Q: What does VASP (PBEsol) give for GaP incorporating 40% AlP and 10^17.85 beryllium atoms per cm³, grown at 1000 °C with anion share 0.45 under a hydrogen pressure of 10^−1 bar and subsequently heat-treated at 550 °C?
A: The log₁₀ of the valence-band hole concentration in cm⁻³ is 17.76, the EA − EV is 0.0561 eV, the decimal logarithm of the compensation charge density in cm⁻³ is 12.92 and the dopant supersaturation is -0.997 eV.

Task: estimate the VASP (PBEsol with hybrid band edges) result for ZnTe doped to 10^19.6 cm⁻³ with phosphorus, grown at 1000 °C in 10^0 bar of hydrogen with the anion chemical potential a fraction 0.33 of the way from the anion-poor to the anion-rich limit, and subsequently annealed at 400 °C.
Answer: log₁₀ of the valence-band hole concentration in cm⁻³ 19.58, decimal logarithm of the compensation charge density in cm⁻³ 18.31, log10 of the solubility limit in cm⁻³ 19.29 and dopant supersaturation 0.156 eV

Q: What does our DFT code (r²SCAN) give for MoS2 (dopant: Nb, doping density: 10^20/cm³, growth: 1100 °C at anion share 0.9)?
A: The log₁₀ of the valence-band hole concentration in cm⁻³ is 20.00, the EA − EV is 0.0980 eV, the log10 of the solubility limit in cm⁻³ is 20.89 and the dopant supersaturation is -0.600 eV.

Q: What does HSE (33% exact exchange) defect energies in mass action give for SnSe with 35% SnS, doped with 10^19.86 cm⁻³ Na, grown at 510 °C with anion share 1?
A: The log₁₀ of the valence-band hole concentration in cm⁻³ is 19.86, the decimal logarithm of the compensation charge density in cm⁻³ is 16.45, the log10 of the solubility limit in cm⁻³ is 19.70 and the dopant supersaturation is 0.0567 eV.

Task: estimate the HSE (33% exact exchange) defect energies in mass action result for SnSe (dopant: Na, doping density: 10^18.63/cm³, growth: 300 °C at anion share 1).
Answer: log₁₀ of the valence-band hole concentration in cm⁻³ 18.64, decimal logarithm of the compensation charge density in cm⁻³ 12.79 and dopant supersaturation -0.0300 eV

Task: estimate the HSE (33% exact exchange) defect energies in mass action result for GaSb doped to 10^18.8 cm⁻³ with magnesium, grown at 690 °C in 10^−1 bar of hydrogen with the anion chemical potential a fraction 0.5 of the way from the anion-poor to the anion-rich limit, and subsequently annealed at 450 °C.
Answer: log₁₀ of the valence-band hole concentration in cm⁻³ 18.80, decimal logarithm of the compensation charge density in cm⁻³ 13.24, log10 of the solubility limit in cm⁻³ 19.54 and dopant supersaturation -0.297 eV

Q: What does VASP (PBEsol) give for GaSb:Mg (35% AlSb, [Mg] = 10^18.5 cm⁻³, growth temperature 520 °C, anion share 0.5)?
A: The log₁₀ of the valence-band hole concentration in cm⁻³ is 18.53 and the dopant supersaturation is -0.176 eV.

Q: What does HSE06 defect energies with mass action give for WS2 (dopant: Ta, doping density: 10^19.47/cm³, growth: 750 °C at anion share 0.6)?
A: The log₁₀ of the valence-band hole concentration in cm⁻³ is 18.23 and the dopant supersaturation is -0.620 eV.